Calculated properties

[DFT (PBEsol)] MgSO4 [F-43m]: lowest q = 0 optical phonon frequency ν_opt (minus sign if imaginary) = -65.68 cm⁻¹
[hybrid DFT (HSE06)] Cs2In4O7 [P-31m, no. 162]: calculated E_gap = 3.02 eV
[hybrid DFT (HSE06)] LaInO3 [P63/mmc], (10-10) surface, ending in InO2 over La2O2, from the bulk band edges: surface EA = 2.91 eV
[r²SCAN+rVV10] vanadium trifluoride oxide (VOF3) [P1, no. 1]: ΔEf = -2.88 eV per atom
[DFT (r2SCAN)] LaTiSbO6 [P-31c, no. 163]: ωLO,max = 714 cm⁻¹
[DFT (r2SCAN)] DyMn6Ge6 [P6/mmm]: density of states at the Fermi level = 0.25 per eV per atom
[DFT (r2SCAN)] Mg2Ga5Al [Pbam]: average partial charge on magnesium by Bader partitioning = 1.58 e, average partial charge on gallium by Bader partitioning = -0.69 e, average partial charge on aluminum by Bader partitioning = 0.29 e
[r²SCAN+rVV10] SrCa2BiN [P4/mmm, no. 123], temperature: 600 K: κL ∥ a (within one 100 nm grain) = 2.0 W/m-K, b-axis lattice thermal conductivity of a single 100 nm grain = 2.0 W/m-K, lattice contribution to the thermal conductivity along c within one grain of size 100 nm = 1.5 W/m-K
[r²SCAN + SOC] MgGe2Se3 [Immm, no. 71] (remark: The undoped crystal's own electrons and holes change the coefficient by 10 μV/K or more up to 10¹⁹ per cm³ at 900 K, and the second set's often at heavier doping and lower temperature too. Those values hang on the gap, and on giving electrons and holes the same relaxation time. r2SCAN usually makes a gap too narrow. HSE06 gives these bands a gap of 0.88 eV): undoped thermopower at 600 K with ∇T along a = 189 μV K⁻¹, undoped thermopower at 900 K with ∇T along a = 165 μV K⁻¹, intrinsic b-axis thermopower at 600 K = -144 μV K⁻¹, intrinsic b-axis thermopower at 900 K = -121 μV K⁻¹, undoped c-axis Seebeck coefficient at 600 K = 332 μV K⁻¹, undoped c-axis Seebeck coefficient at 900 K = 166 μV K⁻¹
[PET-OMAD-S (machine-learned potential)] HgGaAlSeTe3 [P1, no. 1]: lowest q = 0 optical phonon frequency ν_opt (minus sign if imaginary) = 38.34 cm⁻¹
[HSE06 + SOC] Bi2InS4F [C2/m], holes: thermopower S with 1e+18 carriers/cm³ at 900 K = 800 μV K⁻¹, thermopower S with 1e+19 carriers/cm³ at 900 K = 602 μV K⁻¹, thermopower S with 1e+20 carriers/cm³ at 900 K = 405 μV K⁻¹, thermopower S with 1e+21 carriers/cm³ at 900 K = 215 μV K⁻¹
[hybrid DFT (HSE06)] Na2PaBr6 [P42/mnm, no. 136]: calculated direct gap Eg^dir = 3.38 eV